{"compound": "monoclinic NiFeO(PO4)", "space_group": "C2/c", "method": "PBE, unrelaxed", "average altermagnetic spin-splitting energy at the PBE level [eV]": 0.066, "maximal altermagnetic spin-splitting energy at the GGA-PBE level [eV]": 0.35, "maximum site-resolved magnetic moment calculated with PBE [μB]": 3.59}